Simulation summary

| Crystal | Space group | Case | Functional | Remark | CBM effective mass [m0] |
|---|---|---|---|---|---|
| SnZnAl2N4 | Pm | - | GGA-PBEsol | - | 0.17 |
| LaSmCr2O8 | I-4m2 | - | r²SCAN+U | - | 4.10 |
| C20H10Cl2N2O2 | P-1 | - | r²SCAN+rVV10 | - | 3.80 |
| K3Eu(PO4)2 | P21/m | - | r²SCAN | - | 18.00 |
| C16H14IN3O2 | P1 | - | r²SCAN+D3(BJ) | doubtful | 6.46 |
| TiGeO3 | R-3 | - | r²SCAN+U+rVV10 | - | 2.10 |
| Mn7H4P6O24 | P-1 | - | r²SCAN+U | - | 0.49 |
| C16H16Ag2F6N2O6S4 | P-1 | - | r²SCAN+rVV10 | - | 4.10 |
| SnBaTe3 | C2/m | - | r²SCAN+rVV10 | - | 0.24 |
| LuBiC3N6 | R3 | +2% biaxial strain in the (0001) plane | HSE | - | 1.31 |
| CuYSrS2Se | Cmcm | - | r²SCAN | - | 0.72 |
| LT-PtTiGe | - | +2.4% [001]/[110] shear strain | GGA-PBEsol | doubtful | 0.54 |
| AgSeO3 | P21/m | - | mBEEF | - | 1.76 |
| YVF5 | C2/c | - | r²SCAN+U | - | 0.64 |
| HfO3 | Cmcm | (010) plane strained biaxially by +1% | TPSS | - | 1.01 |
| TlNa3K2O4 | Pnnm | - | r²SCAN | - | 0.44 |
| K2SrNpSe4 | P2/m | - | r²SCAN+rVV10 | - | 8.50 |
| CaV2O10P2 | Fdd2 | - | r²SCAN+U | - | 2.80 |
| epsilon-Tm2S3 | - | - | r²SCAN | - | 1.00 |
| double perovskite IrMgPr2O6 | - | - | r²SCAN | - | 2.80 |
| CaH2F4 | Fddd | - | GGA-PBEsol | - | 0.57 |
| SnInRbBr6 | P312 | - | r²SCAN+rVV10 | - | 0.86 |
| GaCuMg2S4 | I-42m | - | DFT-LDA | - | 0.20 |
| Al2CuCsBr8 | P-3 | - | r²SCAN+rVV10 | - | 0.37 |
| Ti2BaO5 | C2/m | - | r²SCAN | - | 0.96 |
| ZrIn3Bi3Te8 | R-3m | - | r²SCAN | doubtful: the gap is so narrow that the bands may be inverted | 0.15 |
| CePb2RbCl8 | P2/m | - | r²SCAN+U | - | 25.00 |
| InMnCsF6 | Imma | - | r²SCAN+U | - | 0.61 |
| C5H10Cl3MoO2 | P-1 | - | r²SCAN+rVV10 | - | 13.00 |
| Pb3MgNb2O9 | Cm | - | r²SCAN | - | 1.20 |
| AuK5O2I2 | Pbam | - | r²SCAN+rVV10 | - | 0.78 |
| Hf2SrBaO6 | Imm2 | - | MS2 | - | 0.59 |